Computed values

DFT-r2SCAN gives NiLiN (Pmc2_1) an n-type DOS effective mass of 1.3 mₑ, a 300 K effective density of conduction-band states NC of 3.5e+19 cm^-3, a ΔE to next CB (same spin) of 0.01 eV, an effective mass of holes of 1.3 mₑ, a density-of-states mass md* for holes of 2.5 mₑ and an effective density of states in the valence band at 300 K of 9.8e+19 cm^-3.